Computed values

* cesium iron oxide Cs₃FeO₄ (I4/mmm): DFT (r2SCAN) unit cell volume 365.7 Å³, number of formula units Z 2, volume per atom 22.86 Å³
* tantalum silver silicide Ta₃AgSi (P4bm): DFT (r2SCAN) unit cell volume (Z = 16) 1349 Å³
* indium gallium aluminum nitride InGaAlN₃ (P6₃mc): DFT (r2SCAN) unit cell volume (12 atoms) 148.8 Å³
* barium neptunium titanium oxide BaNpTiO₆ (P3̄1c): r2SCAN+U unit cell volume (18 atoms) 290.5 Å³